Computed values

crystal; symmetry; system; method; DMFT magnetic-ion character of the band-edge states (lesser of the two edge values, 0 if there is no gap or a broad band defines it) [%]
alpha-chromium sesquioxide; -; double counting: following, kelvin: 600; PBEsol+DMFT at 600 K; 82
orthorhombic CuPdO2; Pmmm; double counting: following, kelvin: 600; PBEsol+DMFT at 600 K; 3